First-principles data

DFT-r2SCAN predicts that O13 P3 Rh1 Si2 in P321, trigonal (temperature: 600 K) has an isotopically pure κph of 1.8 W/mK, a lattice heat diffusivity of 0.66 mm²/s and a constant-volume heat capacity of 2.63 MJ/(m³ K).